Crystal  Symmetry  Theory  Result
tetragonal scandium manganese copper carbide Sc₂MnCuC  P4/mmm  r2SCAN + spin-orbit coupling  orbital moments (spins along c, Cu) -0.009 μB; orbital moments (spins along a, Cu) -0.005 μB
Sc2CoNi  P4/mmm  r2SCAN + spin-orbit coupling  orbital moments (spins along c, Co) 0.039 μB; orbital moments (spins along c, Ni) 0.012 μB; orbital moments (spins along a, Co) 0.041 μB; orbital moments (spins along a, Ni) 0.018 μB
tetragonal intermetallic V₄NiRu₅  P4/mmm  r2SCAN + spin-orbit coupling  orbital moments (spins along c, Ni) 0.065 μB; orbital moments (spins along a, Ni) 0.044 μB
monoclinic lithium chromium tin oxide Li₄CrSnO₆  C2  r2SCAN + spin-orbit coupling  orbital moments (spins along b, Cr) -0.039 μB
Mn3Co8Si5  Pm-3m  r2SCAN + spin-orbit coupling  orbital moments (spins along a, Mn) 0.011 μB; orbital moments (spins along a, Co) 0.019 μB
rhombohedral intermetallic Y₂Co₁₅Al₂  R-3m  r2SCAN + spin-orbit coupling  orbital moments (spins along c, Al) -0.002 μB
tetragonal intermetallic Zr₃CoRu₂  P4/mmm  r2SCAN + spin-orbit coupling  orbital moments (spins along c, Co) 0.053 μB; orbital moments (spins along c, Ru) -0.001 μB; orbital moments (spins along a, Co) 0.052 μB; orbital moments (spins along a, Ru) 0.003 μB
monoclinic potassium iron gold iodide KFeAuI₅  C2/c  r2SCAN + spin-orbit coupling  orbital moments (spins along [0.82 0 1], Fe) 0.119 μB
Ti6AuBi2  P-62m  r2SCAN + spin-orbit coupling  orbital moments (spins along [120], Au) 0.005 μB
tetragonal iron cobalt copper nitride Fe₂CoCuN  P4/mmm  r2SCAN + spin-orbit coupling  orbital moments (spins along c, Fe) 0.069 μB; orbital moments (spins along c, Co) 0.085 μB; orbital moments (spins along c, N) 0.003 μB; orbital moments (spins along a, Co) 0.067 μB
rhombohedral intermetallic Ce₂Fe₁₂Co₅  R-3m  r2SCAN + spin-orbit coupling  orbital moments (spins along c, Ce) -0.279 μB; orbital moments (spins along a, Ce) -0.308 μB
full-Heusler Co₂MnAl  -  r2SCAN + spin-orbit coupling  orbital moments (spins along a, Co) 0.009 μB; orbital moments (spins along a, Mn) 0.013 μB
BaCoAgP  P4/nmm  r2SCAN + spin-orbit coupling  orbital moments (spins along c, Co) 0.009 μB
tetragonal intermetallic Hf₅Fe₄Co  P4/mmm  r2SCAN + spin-orbit coupling  orbital moments (spins along b, Co) 0.064 μB; orbital moments (spins along a, Co) 0.058 μB
K2VBr4Cl2  C2/m  r2SCAN + spin-orbit coupling  orbital moments (spins along [−0.06 1 −0.60], V) -0.046 μB; orbital moments (spins along [0.14 0.49 1], V) -0.046 μB
tetragonal lanthanum manganese aluminum carbide LaMn₂Al₂C  P4/mmm  r2SCAN + spin-orbit coupling  orbital moments (spins along c, C) -0.003 μB; orbital moments (spins along a, C) 0.000 μB